Simulation summary

Ga3AlAs4 in Pm / PBEsol / unit-cell volume: 182.1 Å³ / number of formula units Z: 1 / volume per atom: 22.77 Å³
InGaPSb in P3m1 / PBEsol / volume of the conventional unit cell: 107.5 Å³ / number of formula units Z: 1 / volume per atom: 26.88 Å³
Cd3S2Se in P31m / PBEsol / unit cell volume (12 atoms): 309.6 Å³
TiNbGe2Si2 in C2 / PET-OMAD-S (machine-learned potential) / cell volume: 178.7 Å³ / number of formula units Z: 2 / volume per atom: 14.89 Å³
Cd3HgSb4S8Cl4 in Pm / PBE / cell volume: 494.7 Å³ / number of formula units Z: 1 / volume per atom: 24.73 Å³
Zr2VC2N in I4/mmm / MACE-MPA-0 (machine-learned potential) / volume of the conventional unit cell: 143.8 Å³ / number of formula units Z: 2
copper(I) sulfide in Fm-3m / PET-OMat-S+D3(BJ) (machine-learned potential) / cell volume V (12 atoms): 163.6 Å³
InGa3P3As in P3m1 / LDA / volume of the conventional unit cell (8 atoms): 174.7 Å³ / volume per atom: 21.84 Å³